{"compound": "LaAlO3(100) (Pm-3m)/SrO2(001) (I4/mmm) heterojunction", "method": "r2SCAN+rVV10 with HSE06 band edges", "valence band offset of LaAlO3 with respect to SrO2 [eV]": -0.61, "conduction band offset of LaAlO3 with respect to SrO2 [eV]": -0.45}
{"compound": "GaP(111)B (F-43m)/AlP(111)A (F-43m) heterojunction, lattice match 3", "method": "r2SCAN+rVV10", "remark": "not checked against measurements", "valence band offset of GaP with respect to AlP [eV]": 0.61, "conduction band offset of GaP with respect to AlP [eV]": 0.51, "observed": "the interface of AlP with GaP (zincblende): valence band offset 0.55 eV (GaP's edge is the higher)"}